First-principles data

- CS2 in Pnma: HSE06+D3 volume of the unit cell (12 atoms) 357.3 Å³
- Bi2N in I41/amd: r2SCAN volume of the unit cell (12 atoms) 257.1 Å³
- ordered CoNiSi0.5Ge0.5 in P3m1: LDA volume of the unit cell 63.06 Å³, number of atoms in the cell 6, volume per atom 10.51 Å³
- La7YO12 in Pm: r2SCAN volume of the unit cell (20 atoms) 309.1 Å³
- HfCo3Si4 in Pm: PET-OMat-S (machine-learned potential) (remark: doubtful: it relaxed to a cell whose proportions differ from the given one's by over 8%) volume of the unit cell 108.5 Å³, number of atoms in the cell 8
- K5Au3Hf4O12 in C2/m: r2SCAN volume of the unit cell (48 atoms) 737.3 Å³
- LiScF4 in I41/a: r2SCAN volume of the unit cell (24 atoms) 248.4 Å³
- ordered Cd0.5Zn0.5Se0.5Te0.5 in R3m: Stillinger-Weber (force field) volume of the unit cell (hexagonal axes) 336.9 Å³, number of atoms in the cell 12, volume per atom 28.07 Å³
- NiZnTe in F-43m: PBEsol volume of the unit cell (Z = 4) 207.2 Å³
- Y6C3Te2 in R-3m: r2SCAN volume of the unit cell (hexagonal axes, Z = 3) 752.4 Å³
- ordered WSi0.5Ge1.5 in Cm: PBEsol volume of the unit cell (12 atoms) 217.2 Å³
- CaSWO6 in P3: rMS-RPBEl volume of the unit cell 130.6 Å³, number of formula units Z 1
- CaInAlSe4 in I-4: r2SCAN volume of the unit cell (Z = 2) 410.9 Å³
- WMoRu2 in Pmmm: PET-OMat-S (machine-learned potential) volume of the unit cell 59.68 Å³, number of atoms in the cell 4
- TiVC2 in R-3m: PBEsol volume of the unit cell (hexagonal axes, 12 atoms) 111.1 Å³, volume per atom 9.261 Å³
- YAuOSe in Cmme: r2SCAN volume of the unit cell (Z = 4) 300.8 Å³, volume per atom 18.80 Å³
- zinc-blende cadmium(II) sulfide in F-43m: optB88-vdW volume of the unit cell (Z = 4) 209.6 Å³
- La4GeAsTe2 in P2/m: MACE-MPA-0 (machine-learned potential) volume of the unit cell (8 atoms) 259.4 Å³
- LaTi2Rh2 in P4/nmm: r2SCAN volume of the unit cell (Z = 2) 193.1 Å³
- Nb2WTiO8 in Cmmm: PBEsol volume of the unit cell (Z = 2) 269.0 Å³, volume per atom 11.21 Å³
- Ni3In2S2 shandite: PBE volume of the unit cell (hexagonal axes) 348.7 Å³, number of atoms in the cell 21, volume per atom 16.61 Å³
- wurtzite lithium iodide: r2SCAN+rVV10 volume of the unit cell (Z = 2) 128.4 Å³
- SrTaNb2C6 in Cm: PBE volume of the unit cell 254.1 Å³, number of formula units Z 2, volume per atom 12.70 Å³
- Er2Ru2Sn in Cmmm: r2SCAN volume of the unit cell (Z = 2) 220.5 Å³, volume per atom 22.05 Å³
- TiCr3C2N2 in C2/m: SevenNet-l3i5 (machine-learned potential) volume of the unit cell 146.9 Å³, number of formula units Z 2
- FeCo4Sb4 in I4/m: SevenNet-l3i5 (machine-learned potential) volume of the unit cell (18 atoms) 306.6 Å³
- VFe2Pt2 in C2/m: r2SCAN volume of the unit cell 138.8 Å³, number of formula units Z 2
- WAl4 in Cm: SCAN volume of the unit cell 470.4 Å³, number of formula units Z 6, volume per atom 15.68 Å³
- Cu3Ga2Sb in P4/mmm: r2SCAN volume of the unit cell (6 atoms) 93.96 Å³, volume per atom 15.66 Å³
- Au2Ga in I4/mmm: TM volume of the unit cell 99.69 Å³, number of formula units Z 2
- Sn2FeNbO6 in Pmm2: PBE volume of the unit cell (10 atoms) 144.4 Å³
- Pd2ZrTe3 in P21/m: r2SCAN+rVV10 volume of the unit cell 308.3 Å³, number of atoms in the cell 12